* Cs₂LiInI₄ (space group P2/m): r²SCAN cell volume (8 atoms) 369.9 Å³
* ScHf₄Rh₅ (space group P4/mmm): PET-OMat-S (machine-learned potential) volume of the conventional unit cell 173.9 Å³, number of atoms in the cell 10, volume per atom 17.39 Å³
* Rb₂TeI₆ (rubidium hexaiodotellurate) (space group Fm-3m): PBEsol unit cell volume (Z = 4) 1524 Å³, volume per atom 42.34 Å³
* MnScN (space group P4/nmm): r²SCAN unit cell volume 149.3 Å³, number of formula units Z 4
* Ti₄Mo₂CN (space group P-3m1): r²SCAN cell volume (Z = 1) 106.1 Å³, volume per atom 13.27 Å³
* BaPb₄Te₅ (space group Immm): r²SCAN volume of the unit cell 735.8 Å³, number of formula units Z 2
* Al₂GaAs₃ (space group I-4m2): PBE cell volume V 283.4 Å³, number of formula units Z 2
* SrTe₃O₈ (space group P4₂/m): HSE06+D3 unit-cell volume (24 atoms) 307.9 Å³
* TiTeSe₄O₁₂ (space group P-1): PBEsol cell volume V (18 atoms) 271.0 Å³
* Zr₄Ir₇Ge₆ (space group Im-3m): r²SCAN unit cell volume (34 atoms) 549.6 Å³, volume per atom 16.16 Å³
* WC-type molybdenum phosphide: TPSS volume of the unit cell (2 atoms) 28.81 Å³, volume per atom 14.40 Å³
* K₂LiRhCl₆ (space group C2/m): r2SCAN+rVV10 volume of the conventional unit cell (Z = 2) 469.8 Å³, volume per atom 23.49 Å³
* rock salt magnesium selenide: r2SCAN+rVV10 unit cell volume (Z = 4) 162.3 Å³, volume per atom 20.29 Å³
* InAlP₂ (space group P-4m2): LDA volume of the conventional unit cell 88.64 Å³, number of atoms in the cell 4
* Mg₂OS (space group Pmmn): CHGNet 0.3.0 (machine-learned potential) conventional cell volume (Z = 2) 113.8 Å³
* Ta₂Ni₃Rh (space group R-3m): PBEsol volume of the unit cell (hexagonal axes) 236.8 Å³, number of formula units Z 3, volume per atom 13.15 Å³
* CrPd4 (space group I4/m): MACE-MPA-0 (machine-learned potential) (remark: not the ground state) unit-cell volume 152.0 Å³, number of formula units Z 2
* TlF (thallium fluoride) (space group P6₃/mmc): r2SCAN+rVV10 conventional cell volume (4 atoms) 100.1 Å³
* TiZrN₂ (space group P4/mmm): PET-MAD-S 1.6 (machine-learned potential) conventional cell volume 43.98 Å³, number of atoms in the cell 4
* Ca₂Fe₂₁B₆ (space group Fm-3m): PBE volume of the conventional unit cell 1270 Å³, number of formula units Z 4
* Hg₄SeTeS₂ (space group Pmm2): PBEsol unit-cell volume 228.1 Å³, number of formula units Z 1
* Nb₃W₂Si₃ (space group P6₃/mcm): MACE-MPA-0 (machine-learned potential) unit cell volume (Z = 2) 249.8 Å³
* KGaGeS₄ (space group I-4): PBEsol unit cell volume (14 atoms) 356.6 Å³
* Cd₃Hg₂SeTe₄ (space group R3m): HISS volume of the unit cell (hexagonal axes) 1003 Å³, number of atoms in the cell 30
* Mn₂Ga₅ (space group P4/mbm): r²SCAN cell volume V (Z = 2) 207.9 Å³
* TiN₂O₆ (space group P1): r2SCAN+U+rVV10 volume of the unit cell 721.4 Å³, number of atoms in the cell 54
* Rh₂PtAl₃ (space group P4/mmm): optB88-vdW cell volume V 85.25 Å³, number of formula units Z 1, volume per atom 14.21 Å³
* BaSrO2 (space group R-3m): rigid-ion Morse (force field) unit cell volume (hexagonal axes) 225.6 Å³, number of formula units Z 3
* LuGaO₃ (space group P6₃/mmc): TPSS (remark: doubtful) cell volume V 119.6 Å³, number of formula units Z 2
* Ta₂W₂Al (space group I4/mmm): r2SCAN+rVV10 cell volume 164.7 Å³, number of formula units Z 2
* Ni₆AlGe (space group Fm-3m): r²SCAN unit cell volume 351.7 Å³, number of atoms in the cell 32
* Li₃WRh₄ (space group I4/mmm): r²SCAN unit cell volume (16 atoms) 204.5 Å³, volume per atom 12.78 Å³